Computed values

Task: estimate the DFT (r2SCAN) result for gamma-iron disilicide.
Answer: shear modulus 37 GPa and Young's modulus 104 GPa
When FeSi2 (Cmce) is measured, the Young's modulus is 205 GPa.

Task: estimate the DFT (r2SCAN) result for orthorhombic TaAsTe in Immm, #71.
Answer: shear modulus 59.4 GPa, Young's modulus 150 GPa, Poisson ratio 0.26, density 10 g/cm³, hydrostatic bulk modulus 101 GPa and universal anisotropy index 0.38

Task: estimate the DFT (r2SCAN) result for LaCoIrP2 in I-4m2.
Answer: shear modulus 42.9 GPa, Young's modulus 115 GPa, Poisson ratio 0.34, density 8.78 g/cm³, hydrostatic bulk modulus 120 GPa and universal anisotropy index 1.3

Q: What does DFT (r2SCAN) give for cubic V$_{3}$Zn in Pm-3n, #223?
A: The shear modulus is 64 GPa and the Young's modulus is 166 GPa.

Task: estimate the DFT (r2SCAN) result for cubic Mg$_{3}$Fe$_{12}$Ni$_{8}$B$_{6}$ in Fm-3m, #225.
Answer: shear modulus 80 GPa and Young's modulus 209 GPa

Q: What does DFT-PBEsol give for GdZnGaGe2 in P3m1?
A: The shear modulus is 23 GPa and the Young's modulus is 62 GPa.

Task: estimate the DFT (r2SCAN) result for tetragonal Tm$_{10}$S$_{19}$ in P4$_{2}$/n, #86.
Answer: shear modulus 54.2 GPa, Young's modulus 136 GPa, Poisson ratio 0.26, density 6.75 g/cm³, hydrostatic bulk modulus 94.6 GPa and universal anisotropy index 0.16

Task: estimate the DFT (r2SCAN) result for cubic Y$_{4}$CoGa$_{12}$ in Im-3m, #229.
Answer: shear modulus 59.8 GPa, Young's modulus 146 GPa, Poisson ratio 0.22, density 6.73 g/cm³, hydrostatic bulk modulus 86.7 GPa and universal anisotropy index 0.01

Q: What does DFT (r2SCAN) give for Mn5Si2 in P41212?
A: The shear modulus is 77 GPa and the Young's modulus is 181 GPa.

Q: What does DFT (r2SCAN) give for monoclinic Nb$_{2}$VC$_{2}$ in C2/m, #12?
A: The shear modulus is 139 GPa, the Young's modulus is 347 GPa, the Poisson ratio is 0.25, the density is 7.09 g/cm³, the hydrostatic bulk modulus is 234 GPa and the universal anisotropy index is 0.38.

Q: What does r2SCAN+U give for tetragonal YFeO$_{4}$ in I4$_{1}$/amd, #141?
A: The shear modulus is 43.8 GPa, the Young's modulus is 118 GPa, the Poisson ratio is 0.34, the density is 4.38 g/cm³, the hydrostatic bulk modulus is 120 GPa and the universal anisotropy index is 3.3.

Task: estimate the DFT (r2SCAN) result for LaAl2C2 in P-3m1.
Answer: shear modulus 116 GPa, Young's modulus 274 GPa, Poisson ratio 0.18, density 5.14 g/cm³, hydrostatic bulk modulus 141 GPa and universal anisotropy index 0.08

Q: What does DFT (r2SCAN) give for monoclinic Sc$_{2}$IrGe$_{2}$ in C2/m, #12?
A: The shear modulus is 57 GPa and the Young's modulus is 147 GPa.

Task: estimate the DFT (r2SCAN) result for tetragonal Cu$_{3}$Al in I4/mmm, #139.
Answer: shear modulus 40.9 GPa, Young's modulus 113 GPa, Poisson ratio 0.38, density 7.50 g/cm³, hydrostatic bulk modulus 152 GPa and universal anisotropy index 12
Measurements on Cu3Al (bcc, Im-3m) find a Young's modulus of 81.4 GPa (polycrystal, 873 K).

Q: What does DFT (r2SCAN) give for hexagonal Y$_{3}$Rh$_{2}$IrIn$_{3}$ in P-62m, #189?
A: The shear modulus is 33.5 GPa, the Young's modulus is 91.1 GPa, the Poisson ratio is 0.36, the density is 8.77 g/cm³, the hydrostatic bulk modulus is 109 GPa and the universal anisotropy index is 0.36.

Q: What does DFT (r2SCAN) give for Cs2Ga2O(BO3)2 in P21/c?
A: The shear modulus is 17.1 GPa, the Young's modulus is 44.3 GPa, the Poisson ratio is 0.29, the density is 4.22 g/cm³, the hydrostatic bulk modulus is 34.3 GPa and the universal anisotropy index is 0.90.

Q: What does DFT (r2SCAN) give for LiRhSn4 in I4/mcm?
A: The shear modulus is 48.4 GPa, the Young's modulus is 118 GPa, the Poisson ratio is 0.22, the density is 7.73 g/cm³, the hydrostatic bulk modulus is 71.1 GPa and the universal anisotropy index is 0.19.

Q: What does DFT (r2SCAN) give for tetragonal MoIr$_{5}$Ga$_{4}$ in P4/mmm, #123?
A: The shear modulus is 98.6 GPa, the Young's modulus is 263 GPa, the Poisson ratio is 0.33, the density is 15.8 g/cm³, the hydrostatic bulk modulus is 261 GPa and the universal anisotropy index is 0.64.

Q: What does r2SCAN+U give for orthorhombic Sr$_{4}$FeNbO$_{8}$ in Cmmm, #65?
A: The shear modulus is 70.6 GPa, the Young's modulus is 180 GPa, the Poisson ratio is 0.27, the density is 5.26 g/cm³, the hydrostatic bulk modulus is 131 GPa and the universal anisotropy index is 0.07.

Q: What does r2SCAN+rVV10 give for Li2MgTl in Fm-3m?
A: The shear modulus is 22 GPa and the Young's modulus is 53 GPa.

Task: estimate the r2SCAN+rVV10 result for tetragonal Sr$_{2}$GeMoO$_{6}$ in P4/mmm, #123.
Answer: shear modulus 107 GPa and Young's modulus 269 GPa

Task: estimate the DFT (r2SCAN) result for triclinic aluminum vanadate in P-1, #2.
Answer: shear modulus 60 GPa and Young's modulus 155 GPa

Q: What does DFT (r2SCAN) give for cubic TlBa$_{2}$SbO$_{6}$ in Fm-3m, #225?
A: The shear modulus is 66 GPa and the Young's modulus is 170 GPa.

Task: estimate the r2SCAN+U+rVV10 result for monoclinic trivanadium pentoxide in P2/c, #13.
Answer: shear modulus 94 GPa and Young's modulus 246 GPa